Formula & Symmetry & Functional & Remark & Result \\
\hline
Zr2V3Cu & R-3m, rhombohedral & PET-OMat-S (machine-learned potential) & - & unit-cell volume (hexagonal axes) 292.4 Å³; number of formula units Z 3; volume per atom 16.24 Å³ \\
Sr2Si5N8 & Pmn21 & RPBE & - & unit cell volume (30 atoms) 379.8 Å³ \\
Fe5As & Cmmm, orthorhombic & DFT (PBEsol) & - & conventional cell volume 134.2 Å³; number of formula units Z 2 \\
rubidium-intercalated graphite (RbC8) & - & optB86b-vdW & - & volume of the unit cell (Z = 8) 956.2 Å³ \\
zinc-blende ZnS & F-43m & DFT (PBEsol) & - & volume of the conventional unit cell 154.1 Å³; number of formula units Z 4 \\
InGaAs2O8 & P-1, triclinic & MACE-MPA-0 (machine-learned potential) & - & unit cell volume (12 atoms) 127.7 Å³ \\
HfPt4Se9Te & P3m1 & r²SCAN+D3(BJ) & - & volume of the conventional unit cell 334.7 Å³; number of atoms in the cell 15; volume per atom 22.32 Å³ \\
Cd3PtAu2 & P4/mmm, tetragonal & DFT (r2SCAN) & - & unit cell volume 109.6 Å³; number of atoms in the cell 6 \\
Li4U3TiS8 & R-3m, rhombohedral & DFT (r2SCAN) & - & unit-cell volume (hexagonal axes) 962.4 Å³; number of atoms in the cell 48 \\
α-quartz SiO2 & P3221 & DFT (r2SCAN) & - & unit-cell volume (9 atoms) 113.7 Å³; volume per atom 12.63 Å³ \\
Ru3MoN2 & P3m1, trigonal & DFT (r2SCAN) & - & cell volume 67.53 Å³; number of atoms in the cell 6 \\
LaPb2 & I4_1/amd, tetragonal & hybrid DFT (HSE06) & - & conventional cell volume (Z = 4) 402.2 Å³ \\
W2GaC & P63/mmc & optB88-vdW & - & conventional cell volume (8 atoms) 109.1 Å³ \\
Cr2CClF & P3m1, trigonal & r²SCAN+rVV10 & - & unit cell volume (5 atoms) 63.00 Å³ \\
TaCo2B4 & P-4m2, tetragonal & DFT (r2SCAN) & - & unit cell volume (Z = 1) 58.52 Å³ \\
TeSe2 & C2 & HSE06+D3(BJ) & - & unit-cell volume 160.4 Å³; number of atoms in the cell 6 \\
Zn5Ga2 & Ibam & DFT (r2SCAN) & - & cell volume V (Z = 4) 445.8 Å³ \\
Ti5Si2As2 & Cmce & DFT (r2SCAN) & - & volume of the conventional unit cell 565.9 Å³; number of formula units Z 4; volume per atom 15.72 Å³ \\
TlYW2O8 & I-4, tetragonal & DFT (r2SCAN) & - & volume of the conventional unit cell 343.9 Å³; number of atoms in the cell 24 \\
Pt2B & P6_3/mmc, hexagonal & PBE0 & - & cell volume V (6 atoms) 76.02 Å³ \\
Au2SnBi & P-6m2, hexagonal & DFT (PBEsol) & - & volume of the conventional unit cell 95.76 Å³; number of atoms in the cell 4; volume per atom 23.94 Å³ \\
ScZn2Ge3 & P3m1, trigonal & DFT (r2SCAN) & - & cell volume V 1493 Å³; number of atoms in the cell 78 \\
corundum V2O3 & R-3c, rhombohedral & hybrid DFT (HSE06) & doubtful: it relaxed to a cell whose proportions differ from the given one's by over 8% & volume of the conventional unit cell (hexagonal axes, 30 atoms) 303.2 Å³ \\
La3Tl & Pm-3m, cubic & DFT (r2SCAN) & - & volume of the conventional unit cell 130.9 Å³; number of formula units Z 1 \\
H4GeNCl3 & R3, rhombohedral & r²SCAN+rVV10 & - & unit cell volume (hexagonal axes, 27 atoms) 467.7 Å³ \\
Hf2ZrSSe5 & Cm & r²SCAN+D3(BJ) & - & unit cell volume (Z = 2) 448.5 Å³ \\
C4H5N3O2 & P1, triclinic & rVV10 & - & cell volume (14 atoms) 127.4 Å³; volume per atom 9.102 Å³ \\
MgHg2SSe2 & P3m1, trigonal & DFT (r2SCAN) & - & unit cell volume (Z = 1) 131.2 Å³ \\
PuRu2Si2 & I4/mmm, tetragonal & PET-OMat-S (machine-learned potential) & - & unit cell volume (Z = 2) 168.6 Å³; volume per atom 16.86 Å³ \\
CaMgRh2Si2 & P-3m1, trigonal & PET-OMat-S (machine-learned potential) & - & unit cell volume (6 atoms) 106.7 Å³ \\
FeAlSb & P3m1, trigonal & r²SCAN+rVV10 & - & unit cell volume 501.6 Å³; number of formula units Z 8 \\
LiAg2 & P-3m1, trigonal & PET-OMAD-S (machine-learned potential) & - & unit cell volume 48.04 Å³; number of formula units Z 1; volume per atom 16.01 Å³ \\